Calculated properties

r2SCAN+D3(BJ)+SOC run on Ta-Nb-Ag compound TaNb2Ag6 [R-3m] finished: near-Fermi-level density of states (DOS, window half-width ≈ 0.4 eV) = 0.354 states/eV per atom, alloy formation enthalpy from the P6/mmm parent compounds NbAg2 and TaAg2 = -0.524 meV/atom